Calculated properties

- rock-salt PbSe (Fm3̄m): PBE volume of the unit cell 239.9 Å³, number of atoms in the cell 8, volume per atom 29.99 Å³
- Ga₆Al₂N₇P (Cm): PBE volume of the unit cell (32 atoms) 398.4 Å³